| crystal | space group | system | theory | remark | result |
|---|---|---|---|---|---|
| TeO3 | C2/m | electrons | HSE06 + SOC | - | highest power factor over relaxation time (300 K) 2.9 ×10¹⁰ W/(m K² s); highest power factor over relaxation time (600 K) 7.9 ×10¹⁰ W/(m K² s); highest power factor over relaxation time (900 K) 14 ×10¹⁰ W/(m K² s) |
| Nb2Mn3Si | P63/mmc | - | r2SCAN | the magnetic order is undecided | largest atomic moment 2.12 μB; magnetisation 0.00 T; size of the spin polarisation at Fermi level 0.00 %; lead of parallel spins over the best other order -42 meV per magnetic atom |
| Mg2GaSi | Amm2 | - | r2SCAN | - | plasma frequency 4.85 eV; rms Fermi velocity 10.5 ×10⁵ m/s; resistivity times mean free path 22.5 ×10⁻¹⁶ Ω m²; lowest plasma frequency 4.00 eV; highest plasma frequency 6.03 eV; resistivity times mean free path along best axis 15.8 ×10⁻¹⁶ Ω m² |
| Sc2Al3InN6 | P1 | - | HSE06 | - | calculated smallest direct gap 4.182 eV; median energy of the optical transitions 7.380 eV |
| AuLaSrTe2Se | Cmcm | holes | HSE06 + SOC | - | Seebeck coefficient at 600 K (doping 1e+18 per cm³) 540 μV/K; Seebeck coefficient at 600 K (doping 1e+19 per cm³) 347 μV/K; Seebeck coefficient at 600 K (doping 1e+20 per cm³) 179 μV/K; Seebeck coefficient at 600 K (doping 1e+21 per cm³) 60 μV/K |
| Pt5Zn2Al | Pbam | - | r2SCAN | - | absorption of a small sphere in water (400 to 700 nm) 16 μm²/μm³; absorption of a small sphere in water (700 to 1350 nm) 3.1 μm²/μm³ |
| VTi | P21/m | - | r2SCAN | - | volume 15.9 Å³/atom |
| InCu2AgNi2 | P3m1 | - | SevenNet-0 (machine-learned potential) | - | volume 13.8 Å³/atom |
| Zn2Pt9Nb | P4/mmm | neutral vacancy on the Pt sublattice (VPt) (site 2 of 4), 24 atoms per supercell | r2SCAN | - | density of states within about 0.4 eV of the Fermi level 0.602 states/eV per atom |
| InScZnS4 | Imma | temperature: 300 K | r2SCAN | - | frequency below which heat is carried in 100 nm grains (50%) 54 cm-1; frequency below which heat is carried in 100 nm grains (90%) 181 cm-1 |
| Rb2O8IBr | I-4m2 | at 10 GPa | HSE06+BSE | - | binding energy of the lowest direct exciton 2.311 eV; energy of the lowest bright exciton 3.589 eV |
| C15 Laves phase Ru2Gd | Fd-3m | - | r2SCAN | - | mean Bader basin volume (Gd) 16.4 Å³; mean Bader basin volume (Ru) 19.1 Å³ |
| benitoite-type BaSi4O9 | - | - | r2SCAN | - | hole mass (in the ab plane) 6.1 m_e; hole mass (along c) 1.2 m_e |
| SnCoCu2 | F-43m | - | PBEsol+DMFT | - | calculated band gap 0.00 eV |
| ZrCoNi4 | F-43m | at 2.5 GPa | LDA | - | density of states within about 0.2 eV of the Fermi level 1.404 states/eV per atom; spin polarisation near the Fermi level -61.59 %; largest spin moment on one atom 1.591 μB |
| inverse perovskite Sr3GeO | Pnma | B atom occupying a Ge lattice site (BGe) | r2SCAN+rVV10 with HSE06 band edges | - | zero phonon line (electron capture at charge 0) 0.41 eV; relaxation energy (electron capture at charge 0) 0.20 eV; mean phonon energy (electron capture at charge 0) 25 meV; lower bound on the Huang Rhys factor (electron capture at charge 0) 8.0; classical barrier to nonradiative capture (electron capture at charge 0) 0.05 eV |
| Pd3Eu | Pm-3m | - | r2SCAN | - | net moment 1.63 μB/atom |
| AuKCsSb | P21/m | at 2 GPa | r2SCAN+D4 | - | volume 34.1 Å³/atom |
| Co5NiTe8 | F-43m | - | r2SCAN | - | net moment 0.09 μB/atom |
| CoMnScSi2 | I-4m2 | - | r2SCAN | - | shear modulus 77.9 GPa; Young's modulus 197 GPa; Poisson ratio 0.27; density 5.01 g/cm³; hydrostatic bulk modulus 141 GPa; universal anisotropy index 0.09 |
| CsAu3Se2 | P-3m1 | - | r2SCAN+rVV10 | without LO-TO splitting | top optical phonon 243 cm-1 |
| Al2Mg15La2 | R-3m | - | r2SCAN | - | absorption of a small sphere in water (400 to 700 nm) 11 μm²/μm³; absorption of a small sphere in water (700 to 1350 nm) 2.5 μm²/μm³ |
| Ta4MnSe8 | F-43m | - | HSE06 | - | calculated band gap 0.79 eV |
| AgCuCaSi2 | I-4m2 | - | r2SCAN | - | quadrupole coupling size (Cu) 2.56 MHz; highest NQR line (Cu) 1.28 MHz; field gradient Vzz (Ag) -1.20 ×10²¹ V/m²; field gradient's asymmetry (Ag) 0.00; field gradient Vzz (Si) 0.25 ×10²¹ V/m²; field gradient's asymmetry (Si) 0.59 |
| In7Au4Sr3 | C2/m | - | r2SCAN | - | states at Fermi level with spin-orbit coupling 0.40 per eV per atom |
| EuGeP2O8 | C2/m | - | r2SCAN+U | - | mean spins with what they induce (Eu) 7 μB |
| SbSe | Imm2 | - | r2SCAN + SOC | The undoped crystal's own electrons and holes change the coefficient by 10 μV/K or more up to 10²⁰ per cm³ at 300 K, up to 10²⁰ at 600 K and up to 10²⁰ at 900 K, and the second set's often at heavier doping and lower temperature too. Those values, of which some even have their sign reversed, hang on the overlap, and on giving electrons and holes the same relaxation time. r2SCAN can close a real gap. HSE06 gives these bands a gap of 0.02 eV | undoped Seebeck coefficient with scattering by density of states (300 K) -34 μV/K; undoped Seebeck coefficient with scattering by density of states (600 K) -23 μV/K; undoped Seebeck coefficient with scattering by density of states (900 K) -29 μV/K |
| monoammine yttrium borohydride | Cmc21 | - | r2SCAN+rVV10 | - | layer thickness between outermost nuclei 6.46 Å; layer spacing in the crystal 5.78 Å; shortest contact between layers 2.09 Å |
| TcNiBi2O6 | P21/c | - | HSE06 | - | sizes of the largest moments within atomic spheres (Tc) 1.72 μB; sizes of the largest moments within atomic spheres (Ni) 1.70 μB |
| YZrNi4Ga2 | P-6m2 | - | MACE-MPA-0 (machine-learned potential) | - | bulk modulus 116 GPa |
| LaMg9Rh3 | C2/m | - | r2SCAN | - | unscreened plasma energy of free electrons 3.23 eV; least unscreened plasma energy over polarisations 2.69 eV; lowest plasmon 11.49 eV; plasmonic quality −ε1/ε2 at 633 nm 0.52; sunlight absorbed by an opaque piece 33 %; daylight through a 10 nm film 29 % |
| amorphous La2O3 | - | Ba atom occupying a La site (BaLa), site average, Fermi energy at the valence-band edge, relative to body-centred cubic barium and double-hcp lanthanum | r2SCAN | the same calculation in HSE06 failed its lab check; a learned potential made the glass | formation energy (charge 0) 4.01 eV; formation energy (charge -1) 4.29 eV |